r2SCAN+rVV10 run on Ba3CeTe7 (Imm2) finished: occupation n_5p per Ba atom = 6.0, centroid of the occupied Ba 5p PDOS (E_VBM = 0) = -12.94 eV, occupation n_5d per Ce atom = 2.2, occupation n_4f per Ce atom = 1.1, centroid of the occupied Ce 4f PDOS (E_VBM = 0) = -0.61 eV, occupation n_5s per Te atom = 1.8
r2SCAN+U run on BaCoNb2O8 (P-1) finished: occupation n_5p per Ba atom = 5.9, centroid of the occupied Ba 5p PDOS (E_VBM = 0) = -10.14 eV, occupation n_3d per Co atom = 6.9, centroid of the occupied Co 3d PDOS (E_VBM = 0) = -3.26 eV, occupation n_4d per Nb atom = 2.6, centroid of the occupied Nb 4d PDOS (E_VBM = 0) = -3.07 eV
r2SCAN+rVV10 run on Cu2ZnTe3 (Cc) finished: occupation n_3d per Cu atom = 9.7, band center ε_3d − EF of occupied Cu states = -2.64 eV, occupation n_3d per Zn atom = 10, band center ε_3d − EF of occupied Zn states = -6.95 eV, occupation n_5s per Te atom = 1.8, band center ε_5s − EF of occupied Te states = -11.25 eV
r2SCAN run on La3Ni6Zn5 (Immm) finished: occupation n_3d per Zn atom = 9.9, band center ε_3d − EF of occupied Zn states = -7.30 eV
r2SCAN run on BaCu3Ga (Imma) finished: occupation n_5p per Ba atom = 6.0, band center ε_5p − EF of occupied Ba states = -13.78 eV, occupation n_3d per Cu atom = 9.8, band center ε_3d − EF of occupied Cu states = -3.02 eV, occupation n_4s per Ga atom = 1.5, band center ε_4s − EF of occupied Ga states = -6.64 eV
r2SCAN+U run on NiFe2(PO4)2 (P21) finished: occupation n_2p per O atom = 5.1, centroid of the occupied O 2p PDOS (E_VBM = 0) = -4.76 eV
r2SCAN+rVV10 run on MgAl2Te4 (P-42m) finished: occupation n_3p per Al atom = 1.8, occupation n_5s per Te atom = 1.7, centroid of the occupied Te 5s PDOS (E_VBM = 0) = -10.69 eV, occupation n_5p per Te atom = 4.6, centroid of the occupied Te 5p PDOS (E_VBM = 0) = -2.05 eV
r2SCAN+rVV10 run on GaPSe4 (P21/c) finished: occupation n_4s per Ga atom = 1.0, centroid of the occupied Ga 4s PDOS (E_VBM = 0) = -7.30 eV, occupation n_4p per Ga atom = 1.7, occupation n_3p per P atom = 3.0, occupation n_4p per Se atom = 4.3, centroid of the occupied Se 4p PDOS (E_VBM = 0) = -2.60 eV
r2SCAN+rVV10 run on C2H10CdCl4N2 (P21/c) finished: occupation n_2p per N atom = 3.9, centroid of the occupied N 2p PDOS (E_VBM = 0) = -7.37 eV, occupation n_1s per H atom = 0.5, centroid of the occupied H 1s PDOS (E_VBM = 0) = -6.15 eV, occupation n_4d per Cd atom = 10, centroid of the occupied Cd 4d PDOS (E_VBM = 0) = -6.54 eV
r2SCAN run on Sc6HfZr2 (C2/m) finished: occupation n_3d per Sc atom = 1.8, band center ε_3d − EF of occupied Sc states = -0.90 eV, occupation n_5d per Hf atom = 3.1, band center ε_5d − EF of occupied Hf states = -1.17 eV, occupation n_4d per Zr atom = 3.2, band center ε_4d − EF of occupied Zr states = -1.14 eV
r2SCAN run on NbRhIn (P63/mmc) finished: occupation n_5p per In atom = 2.2, band center ε_5p − EF of occupied In states = -3.40 eV
r2SCAN+rVV10 run on CsAuI2Cl (I4/mmm) finished: occupation n_3p per Cl atom = 5.5, centroid of the occupied Cl 3p PDOS (E_VBM = 0) = -2.59 eV